Simulation summary

Task: estimate the DFT-r2SCAN result for LaAg2Zn9 (R-3m).
Answer: interband part of Im ε(ω) at a photon energy of 0.5 eV 69, interband part of Im ε(ω) at a photon energy of 0.75 eV 45, interband part of Im ε(ω) at a photon energy of 1 eV 48, interband part of Im ε(ω) at a photon energy of 1.25 eV 43, interband part of Im ε(ω) at a photon energy of 1.5 eV 38 and interband part of Im ε(ω) at a photon energy of 2 eV 37

Task: estimate the DFT-r2SCAN result for Li3Sn2 (P21/m).
Answer: interband part of Im ε(ω) at a photon energy of 3 eV 12 and interband part of Im ε(ω) at a photon energy of 5 eV 5.3

Q: What does DFT-r2SCAN give for SrPtP (P2_13, cubic)?
A: The interband part of Im ε(ω) at a photon energy of 0.5 eV is 36, the interband part of Im ε(ω) at a photon energy of 0.75 eV is 41, the interband part of Im ε(ω) at a photon energy of 1 eV is 28, the interband part of Im ε(ω) at a photon energy of 1.25 eV is 13, the interband part of Im ε(ω) at a photon energy of 1.5 eV is 10 and the interband part of Im ε(ω) at a photon energy of 2 eV is 9.1.

Q: What does DFT-r2SCAN give for NbVW (P4/nmm)?
A: The interband part of Im ε(ω) at a photon energy of 3 eV is 20 and the interband part of Im ε(ω) at a photon energy of 5 eV is 19.

Q: What does DFT-r2SCAN give for Nb6PdPt (Pm-3, cubic)?
A: The interband part of Im ε(ω) at a photon energy of 3 eV is 17 and the interband part of Im ε(ω) at a photon energy of 5 eV is 12.

Q: What does DFT-r2SCAN give for La6CoRu2Au (R3)?
A: The interband part of Im ε(ω) at a photon energy of 3 eV is 14 and the interband part of Im ε(ω) at a photon energy of 5 eV is 5.7.

Q: What does DFT-r2SCAN give for CuAuZn6 (P-1, triclinic)?
A: The interband part of Im ε(ω) at a photon energy of 0.5 eV is 51, the interband part of Im ε(ω) at a photon energy of 0.75 eV is 36, the interband part of Im ε(ω) at a photon energy of 1 eV is 35, the interband part of Im ε(ω) at a photon energy of 1.25 eV is 35, the interband part of Im ε(ω) at a photon energy of 1.5 eV is 31 and the interband part of Im ε(ω) at a photon energy of 2 eV is 24.

Task: estimate the DFT-r2SCAN result for La3Rh4Si4 (Immm, orthorhombic).
Answer: interband part of Im ε(ω) at a photon energy of 3 eV 14 and interband part of Im ε(ω) at a photon energy of 5 eV 8.2

Task: estimate the DFT-r2SCAN result for Y6As2P3Se (C2/m).
Answer: interband part of Im ε(ω) at a photon energy of 0.5 eV 1.0, interband part of Im ε(ω) at a photon energy of 0.75 eV 0.31, interband part of Im ε(ω) at a photon energy of 1 eV 0.26, interband part of Im ε(ω) at a photon energy of 1.25 eV 0.28, interband part of Im ε(ω) at a photon energy of 1.5 eV 1.8 and interband part of Im ε(ω) at a photon energy of 2 eV 7.3

Task: estimate the DFT-r2SCAN result for Mg3Pd4In4 (Immm, orthorhombic).
Answer: interband part of Im ε(ω) at a photon energy of 0.5 eV 88, interband part of Im ε(ω) at a photon energy of 0.75 eV 63, interband part of Im ε(ω) at a photon energy of 1 eV 49, interband part of Im ε(ω) at a photon energy of 1.25 eV 29, interband part of Im ε(ω) at a photon energy of 1.5 eV 24 and interband part of Im ε(ω) at a photon energy of 2 eV 15

Task: estimate the DFT-r2SCAN result for Fe3Al (triiron aluminide) (R-3m, rhombohedral).
Answer: interband part of Im ε(ω) at a photon energy of 0.5 eV 52, interband part of Im ε(ω) at a photon energy of 0.75 eV 49, interband part of Im ε(ω) at a photon energy of 1 eV 41, interband part of Im ε(ω) at a photon energy of 1.25 eV 33, interband part of Im ε(ω) at a photon energy of 1.5 eV 27 and interband part of Im ε(ω) at a photon energy of 2 eV 20

Q: What does DFT-r2SCAN give for NiPtCuIn (F-43m, cubic)?
A: The interband part of Im ε(ω) at a photon energy of 3 eV is 8.4 and the interband part of Im ε(ω) at a photon energy of 5 eV is 5.6.